First-principles data

KYMgSe3 [Cmcm] was studied in r2SCAN+rVV10, where its electric field gradient (EFG) Vzz at potassium nuclei equals 0.064 ×10²¹ V/m², its EFG asymmetry parameter η at the K site equals 0.23, its magnitude of the K quadrupole coupling constant equals 0.093 MHz, its highest K NQR frequency equals 0.047 MHz, its electric field gradient (EFG) Vzz at yttrium nuclei equals 5.01 ×10²¹ V/m² and its EFG asymmetry parameter η at the Y site equals 0.32.
Within r2SCAN, tetragonal NiSc2N2 [I4/mmm, #139] is found to have an electric field gradient (EFG) Vzz at nickel nuclei of -3.57 ×10²¹ V/m², an EFG asymmetry parameter η at the Ni site of 0.00, a magnitude of the Ni quadrupole coupling constant of 14.0 MHz, a highest Ni NQR frequency of 6.98 MHz, an electric field gradient (EFG) Vzz at scandium nuclei of 3.61 ×10²¹ V/m² and an EFG asymmetry parameter η at the Sc site of 0.00.
Within r2SCAN, tetragonal RhSnSbO6 [P4_2nm, #102] is found to have an electric field gradient (EFG) Vzz at rhodium nuclei of 4.67 ×10²¹ V/m², an EFG asymmetry parameter η at the Rh site of 0.60, an electric field gradient (EFG) Vzz at tin nuclei of 5.36 ×10²¹ V/m², an EFG asymmetry parameter η at the Sn site of 0.95, an electric field gradient (EFG) Vzz at antimony nuclei of -5.01 ×10²¹ V/m² and an EFG asymmetry parameter η at the Sb site of 0.71.
monoclinic Ca2NiAsO6 [P2_1/m, #11] was studied in r2SCAN+U, where its electric field gradient (EFG) Vzz at nickel nuclei equals -1.08 ×10²¹ V/m², its EFG asymmetry parameter η at the Ni site equals 1, its magnitude of the Ni quadrupole coupling constant equals 4.21 MHz, its highest Ni NQR frequency equals 2.43 MHz, its electric field gradient (EFG) Vzz at arsenic nuclei equals 10.5 ×10²¹ V/m² and its EFG asymmetry parameter η at the As site equals 0.72.
Within r2SCAN+rVV10, triclinic C8H6BrN3O2 [P-1, #2] is found to have an electric field gradient (EFG) Vzz at bromine nuclei of 77.2 ×10²¹ V/m², an EFG asymmetry parameter η at the Br site of 0.05, a magnitude of the Br quadrupole coupling constant of 576 MHz and a highest Br NQR frequency of 288 MHz.
orthorhombic Fr2ZrSe3 [Cmcm, #63] was studied in r2SCAN+rVV10, where its electric field gradient (EFG) Vzz at francium nuclei equals -11.8 ×10²¹ V/m², its EFG asymmetry parameter η at the Fr site equals 0.80, its electric field gradient (EFG) Vzz at zirconium nuclei equals 3.59 ×10²¹ V/m², its EFG asymmetry parameter η at the Zr site equals 0.78, its magnitude of the Zr quadrupole coupling constant equals 15.3 MHz and its highest Zr NQR frequency equals 4.19 MHz.
tetragonal VFeZn2 [I4/mmm, #139] was studied in r2SCAN, where its electric field gradient (EFG) Vzz at vanadium nuclei equals -2.04 ×10²¹ V/m², its EFG asymmetry parameter η at the V site equals 0.00, its magnitude of the V quadrupole coupling constant equals 2.57 MHz, its highest V NQR frequency equals 0.550 MHz, its electric field gradient (EFG) Vzz at iron nuclei equals 1.98 ×10²¹ V/m² and its EFG asymmetry parameter η at the Fe site equals 0.00.
Within r2SCAN, tetragonal BaMg2NiGa [P4/mmm, #123] is found to have an electric field gradient (EFG) Vzz at gallium nuclei of -14.4 ×10²¹ V/m², an EFG asymmetry parameter η at the Ga site of 0.00, a magnitude of the Ga quadrupole coupling constant of 59.6 MHz and a highest Ga NQR frequency of 29.8 MHz.